First-principles data

crystal	space group	theory	remark	result
tetragonal RuIn3	P42/mnm	BLYP	-	cell volume 394.6 Å³; number of formula units Z 4
monoclinic Cd3Ga3Sb3SeS2	Cm	PBE0	-	conventional cell volume 665.7 Å³; number of atoms in the cell 24; volume per atom 27.74 Å³
orthorhombic Ba2CuGeSi2	Imm2	r²SCAN+rVV10	-	cell volume 304.0 Å³; number of atoms in the cell 12
Ba2SnTiO6	Amm2	rigid-ion Morse (force field)	doubtful	unit cell volume (20 atoms) 268.8 Å³; volume per atom 13.44 Å³
trigonal Cu2CdSnO4	P-3m1	DFT (PBEsol)	-	volume of the unit cell 115.1 Å³; number of atoms in the cell 8; volume per atom 14.39 Å³
Ba2PtAuAs2	P-6m2	PET-MAD-S 1.6 (machine-learned potential)	-	cell volume V 160.2 Å³; number of atoms in the cell 6; volume per atom 26.70 Å³
InGa2P3	Imm2	r2SCAN meta-GGA	-	volume of the unit cell (12 atoms) 263.4 Å³
Heusler MnCo2Sb	Fm-3m	r2SCAN meta-GGA	-	cell volume (Z = 4) 213.2 Å³
CsCl-type BeTi	-	PET-OMat-S (machine-learned potential)	-	unit cell volume (Z = 1) 25.20 Å³
tetragonal InAgO	P4/mmm	DFT (PBE)	-	conventional cell volume 54.29 Å³; number of atoms in the cell 3
Li5InB3	C2/m	r2SCAN meta-GGA	-	conventional cell volume (36 atoms) 499.7 Å³
monoclinic CaH2P2O7	C2/c	r²SCAN+rVV10	-	volume of the conventional unit cell (48 atoms) 562.1 Å³
Rb2U3PuO12	R-3m	r2SCAN meta-GGA	-	volume of the conventional unit cell (hexagonal axes, 54 atoms) 1063 Å³
rhombohedral Li4Cu2AgAl	R-3m	MACE-MPA-0 (machine-learned potential)	-	cell volume (hexagonal axes) 342.5 Å³; number of atoms in the cell 24
orthorhombic Cd2HgZnSeS3	Pmm2	Stillinger-Weber (force field)	-	unit cell volume (8 atoms) 194.9 Å³
trigonal InAl3B2Sb6	P3m1	N12	-	unit cell volume 308.0 Å³; number of formula units Z 1; volume per atom 25.67 Å³
hexagonal CeSH	P63/mmc	r2SCAN meta-GGA	-	volume of the conventional unit cell (Z = 2) 103.6 Å³
tetragonal HfSnO4	I41/amd	r2SCAN meta-GGA	-	unit cell volume 309.7 Å³; number of atoms in the cell 24
triclinic Rb3MnO3	P-1	r2SCAN meta-GGA	-	unit cell volume 282.9 Å³; number of formula units Z 2; volume per atom 20.21 Å³
monoclinic Pd8Sn3	C2/m	PET-OMAD-S (machine-learned potential)	-	unit cell volume (Z = 2) 349.6 Å³
sillenite Bi12TiO20	-	r2SCAN meta-GGA	-	volume of the unit cell (66 atoms) 1067 Å³
orthorhombic Na2GeO3	Cmc21	MACE-MPA-0 (machine-learned potential)	-	unit cell volume (24 atoms) 347.4 Å³
Sr3SnGe2F18	R32	HSE06 hybrid DFT	-	unit cell volume (hexagonal axes, 72 atoms) 1158 Å³
monoclinic Sr3As8Te3	C2/m	r²SCAN+rVV10	-	volume of the conventional unit cell 3975 Å³; number of formula units Z 10